V3CrMo in Cmcm by rev-vdW-DF2 (remark: doubtful: it includes the strain energy of another functional's geometry) => alloy formation enthalpy from the I4/mmm parent compounds V₃Cr₂ and V₃Mo₂ 21.38 meV per atom